First-principles data

When Cs3Bi2UTe6 [C2/m] is calculated with r2SCAN+rVV10, the hole effective mass along b is 21 m_0 and the hole effective mass along the a axis is 33 m_0.
We ran r2SCAN+rVV10 on C8H12S2 [Cmce] and found that its hole effective mass along b is 1.1 m_0, its hole effective mass along the a axis is 1.4 m_0 and its c-axis hole effective mass is 1.7 m_0.